Within PET-MAD-S 1.6 (machine-learned potential), spinel Ga2O4Zn is found to have a cell volume V of 577.8 Å³ and a number of atoms in the cell of 56.
Within MACE-MPA-0 (machine-learned potential), Mo (Im-3m) is found to have a cell volume V of 31.29 Å³ and a number of atoms in the cell of 2.
GeP2Zn (P-4m2) was studied in DFT-PBEsol, where its conventional cell volume (4 atoms) equals 78.67 Å³ and its volume per atom equals 19.67 Å³.
Within DFT-r2SCAN, Hf2Se3Te (Pm) is found to have a unit-cell volume of 170.0 Å³, a number of formula units Z of 1 and a volume per atom of 28.34 Å³.